Simulation summary

formula	symmetry	method	result
SnAgNaBr6	P312	r2SCAN+rVV10 shifted to the HSE06 gap	calculated absorption edge offset above Eg 0.59 eV; photon energy at which the direct absorption coefficient reaches 10 μm⁻¹ 4.14 eV; absorption coefficient at 589 nm from direct transitions 0.085 per μm; η_max of an ideal 0.5 μm thick solar cell (direct transitions only) 9.6 %
Zn2V	Cmcm	r²SCAN	Fermi-level density of states 0.36 per eV per atom